First-principles data

r²SCAN+rVV10 run on monoclinic AlAgP2Se6 (C2) finished: B/G = 1.86, longitudinal wave speed cL = 3.39 km/s, sound velocity vT (shear mode) = 1.90 km/s, mean sound velocity vm = 2.11 km/s, Debye temperature θD = 219 K, minimum lattice contribution to the thermal conductivity = 0.49 W/m·K
r²SCAN run on tetragonal Mg2NbPd3 intermetallic (P4/mmm) finished: spectral position of the reflectivity minimum = 510 nm, minimum reflectance of the dip = 51 %
r²SCAN+rVV10 run on monoclinic UTlOBr4 (C2/m) finished: Bader partial charge averaged over Tl sites = 0.71 e, Bader partial charge averaged over U sites = 2.53 e, Bader partial charge averaged over O sites = -1.09 e, Bader partial charge averaged over Br sites = -0.54 e
MS2 run on rocksalt CaSe (Fm-3m) finished: orientation-averaged shear modulus G = 35.8 GPa, isotropic Young's modulus = 87.4 GPa, Poisson's ratio of a randomly oriented polycrystal = 0.220, C11 = 117 GPa, C12 = 19.4 GPa, C13 = 19.4 GPa
r²SCAN run on orthorhombic CaPtZn intermetallic (Pnma) finished: 450 nm reflectance = 53 %, 550 nm reflectance = 56 %, 633 nm reflectance = 53 %, 650 nm reflectance = 52 %
r²SCAN shifted to the HSE06 gap run on orthorhombic RbSrB3H12 (Pna21) finished: n (E ∥ a, λ = 589 nm) = 1.59, refractive index along the b axis at 589 nm = 1.60, real part of the refractive index for E ∥ c at 589 nm = 1.59
r²SCAN+D3(BJ) run on SnTeSe4 (C2/m) finished: mean atomic volume = 27.0 Å3/atom
r²SCAN run on tetragonal Zr2WPt intermetallic (P4/mmm) finished: 4d-projected electron count per Zr site in the occupied bands = 3.0, centre of gravity of the occupied Zr 4d states with respect to the Fermi energy = -2.36 eV, 5d-projected electron count per W site in the occupied bands = 5.1, centre of gravity of the occupied W 5d states with respect to the Fermi energy = -1.62 eV, 5d-projected electron count per Pt site in the occupied bands = 8.9, centre of gravity of the occupied Pt 5d states with respect to the Fermi energy = -3.97 eV
r²SCAN+U run on monoclinic barium manganese neptunium oxide (BaMnNpO5) (C2/c) finished: magnitude of ms(Mn) with SOC = 3.96 μB, magnitude of ms(Np) with SOC = 1.13 μB, total spin magnetization with SOC = 5.94 μB per formula unit
r²SCAN+rVV10 run on monoclinic aluminum telluride (AlTe) (C2/m) finished: distance to the convex hull = 3 meV atom⁻¹, cohesive energy Ec = 3.56 eV per atom, D_calc = 4.08 g/cm3, ΔHf (incl. SOC) = -0.430 eV per atom
r²SCAN shifted to the HSE06 gap run on monoclinic lithium gadolinium osmium oxide (LiGd2OsO6) (P21/c) finished: static refractive index n(0) = 2.23, optical permittivity ε_opt = 4.99, n at 589 nm = 2.35, zero-frequency electronic birefringence Δn(0) = 0.091, refractive-index anisotropy at 589 nm = 0.139, direct absorption onset at α = 1 μm⁻¹ = 2.67 eV
r²SCAN+U run on triclinic CrSO4F (P-1) finished: 3d-projected electron count per Cr site in the occupied bands = 4.0, VBM-referenced center of mass of the occupied Cr 3d partial DOS = -2.31 eV, 3p-projected electron count per S site in the occupied bands = 1.2, VBM-referenced center of mass of the occupied S 3p partial DOS = -6.93 eV, 2p-projected electron count per O site in the occupied bands = 4.9, VBM-referenced center of mass of the occupied O 2p partial DOS = -3.63 eV
r²SCAN run on NaCeO(AsO4) (C2/c) finished: mean atomic volume = 15.3 Å3/atom
r²SCAN+rVV10 with HSE06 band edges run on trigonal strontium magnesium arsenide (SrMg2As2) (P-3m1), native Mg interstitial (remark: further charges may be stable) finished: no. of unpaired electrons for defect charge +2 = 0.00, no. of unpaired electrons for defect charge +1 = 1, no. of unpaired electrons for defect charge 0 = 0.00
PBEsol run on triclinic Ga2Sr2Si2PN5 (P1) finished: orientationally averaged effective hole mass (harmonic average) = 1.100 m0, G_VRH = 67.29 GPa, Young's modulus (Voigt–Reuss–Hill average) = 172.3 GPa, ν_VRH = 0.281, longitudinal wave velocity of the polycrystalline aggregate = 6.898 km/s
DD-RSH-CAM with spin-orbit coupling run on monoclinic Mg2Ge2As3P (C2) finished: calculated bandgap = 1.87 eV
r²SCAN run on Dy3CuSiSe7 (P63) finished: average atomic basin volume of dysprosium from Bader analysis = 16.6 Å^3, average atomic basin volume of copper from Bader analysis = 14.1 Å^3, average atomic basin volume of silicon from Bader analysis = 7.8 Å^3, average atomic basin volume of selenium from Bader analysis = 29.1 Å^3
r²SCAN run on Ti3Zn3C (Fd-3m), (110) surface finished: workfunction = 3.90 eV
r²SCAN+rVV10 with HSE06 band edges run on triclinic Tl2SiS3 (P-1), native Si interstitial, growth conditions most conducive to defect formation (remark: further charges may be stable) finished: ΔEf(q = +4) with the Fermi energy at the VBM = -1.05 eV, ΔEf(q = +3) with the Fermi energy at the VBM = -0.69 eV, ΔEf(q = +2) with the Fermi energy at the VBM = -0.10 eV, ΔEf(q = +1) with the Fermi energy at the VBM = 1.03 eV, ΔEf(q = 0) with the Fermi energy at the VBM = 2.80 eV
r²SCAN+rVV10 run on tetragonal Hf2CsGe2As2 (I4/mmm) finished: rigidity modulus = 41 GPa, E = 103 GPa
r²SCAN+U run on rhombohedral barium nickel fluoride (BaNiF6) (R-3m) finished: Ni quadrupolar coupling constant CQ (absolute value) = 2.41 MHz, highest NQR transition frequency for Ni = 1.20 MHz, main component Vzz of the EFG tensor at F = 22.2 ×10²¹ V/m², EFG asymmetry parameter η at the F site = 0.17
r²SCAN run on tetragonal ThCu4Al8 intermetallic (I4/mmm) finished: calculated bandgap = 0.00 eV
HSE06 run on tetragonal InCuSiTe4 (I-4), Zn on the Cu site, 1 out of 5 (remark: doubtful: it includes the strain energy of another functional's geometry) finished: substitution energy = 0.58 eV
mBEEF run on orthorhombic CuSbSF2 (Cmcm) finished: ΔEf = -1.30 eV per atom